First-principles data

crystal	space group	theory	remark	result
CoMn3	Fm-3m	r²SCAN+rVV10	another spin order may be lower	total spin moment per formula unit 12.31 μB
BiSbTe3	P2/m	r²SCAN+rVV10	-	magnetic moment 0.00 μB/formula unit
NaLuF4	C2/m	r2SCAN	-	total spin moment 0.00 μB/formula unit
Na3NbO4	C2/m	r²SCAN+rVV10	-	magnetic moment per formula unit 0.00 μB
siderite (iron carbonate)	R-3c	LAK	in its own antiferromagnetic order	net magnetic moment per formula unit 0.00 μB
Au6CuMn2	P42/mnm	r2SCAN	-	total magnetic moment per formula unit 8.68 μB
FePt3	Pmmm	LDA	-	total magnetic moment 3.58 μB/formula unit
BrCl4P	P-43m	r²SCAN+D4	-	magnetic moment 0.00 μB per formula unit
W5AlC6	R-3m	PBE	-	net moment 0.00 μB per formula unit
AlCu2MnSe4	I-42m	r2SCAN	-	total spin moment 4.0 μB/formula unit
CMgMo2N2	R-3m	r2SCAN	-	net magnetic moment 0.00 μB per formula unit
Ag2GeHgS3Se	Pc	r2SCAN	-	magnetic moment 0.00 μB/formula unit
BaF4O2U	I-4	r2SCAN	-	total magnetic moment 0.00 μB/formula unit
K2TaNbO6	Cm	r2SCAN	-	net moment 0.00 μB/formula unit
CCo2FeSc	P4/mmm	OFR2	other calculations of this phase find no net moment	magnetic moment 1.14 μB/formula unit
CoF6Pd2	P42/mnm	PBE+U	other calculations of this phase find no net moment	total spin moment 1.00 μB/formula unit
BaO4Sm2	Pnma	r²SCAN+rVV10	4f moments left out	magnetic moment 0.00 μB/formula unit
AlCo4RuSi4	Amm2	PBEsol	another spin order may be lower	magnetic moment 1.97 μB per formula unit
Ti7InAl2B8Sb	P3m1	r2SCAN	-	total magnetic moment 0.00 μB/formula unit
Sr6CdSn(BO3)6	R-3	r2SCAN	-	magnetic moment 0.00 μB per formula unit
CuGePt14	P2	r2SCAN	-	magnetic moment 0.00 μB/formula unit
Ga2GeTe	I-42d	HSEsol	-	net magnetic moment per formula unit 0.00 μB
Br2ClRb3	I4/mmm	r²SCAN+rVV10	-	net magnetic moment 0.00 μB per formula unit
CuNa2O7P2	P21/c	r2SCAN	-	total spin moment 1.00 μB per formula unit
chalcopyrite silver gallium sulfide	-	HSEsol	-	magnetic moment 0.00 μB per formula unit
Al4Co2Fe	I4/mmm	HSE06	doubtful	net moment 0.20 μB/formula unit
La2Rh4CoAs3	P-4m2	HSE06	another spin order may be lower	total magnetic moment per formula unit 2.15 μB
AsInS4	I-4	r2SCAN	-	net moment 0.00 μB per formula unit
Co3Ni5	Pmm2	MS0	-	net moment 9.08 μB per formula unit
MgO6Si2V	C2/c	r²SCAN+U	-	total spin moment per formula unit 0.00 μB
IrMg6	Cmcm	r2SCAN	-	magnetic moment 0.00 μB/formula unit
Sc2O3	R-3c	HSE06	-	magnetic moment per formula unit 0.00 μB